r²SCAN+U+rVV10 predicts that K2NiCl5 (space group I4mm) has a hull distance of 88 meV atom⁻¹ and a ρ_calc of 2.47 g/cm^3.

DFT-r2SCAN gives tetragonal H10Mg3Na4 (space group I4/mmm, No. 139) a hull distance of 17 meV atom⁻¹, a cohesive energy per atom of 2.21 eV/atom and a ρ_calc of 1.47 g/cm^3.

r²SCAN+U gives monoclinic F6K2V (space group C2/m, No. 12) a hull distance of 0.0 meV atom⁻¹ and a ρ_calc of 3.17 g/cm^3.

r²SCAN+rVV10 predicts that triclinic C4H12BN (space group P-1, No. 2) has a hull distance of 164 meV atom⁻¹, a cohesive energy per atom of 4.09 eV/atom and a ρ_calc of 1.09 g/cm^3.

r²SCAN+U predicts that orthorhombic BaO11Ti6 (space group Cmc21, No. 36) has a hull distance of 24 meV atom⁻¹ and a ρ_calc of 4.69 g/cm^3.

DFT-r2SCAN gives tetragonal O4PbZr (space group I41md, No. 109) a hull distance of 67 meV atom⁻¹, a cohesive energy per atom of 5.60 eV/atom, a ρ_calc of 7.45 g/cm^3 and a SOC-corrected formation energy of -2.243 eV/atom.

DFT-r2SCAN gives tetragonal AsGd2O2SbZn2 (space group P4mm, No. 99) a hull distance of 7 meV atom⁻¹, a cohesive energy per atom of 4.67 eV/atom, a ρ_calc of 7.48 g/cm^3 and a SOC-corrected formation energy of -1.912 eV/atom.

r²SCAN+U predicts that monoclinic HLiMnO5S (space group P21/c, No. 14) has a hull distance of 0.0 meV atom⁻¹ and a ρ_calc of 3.04 g/cm^3.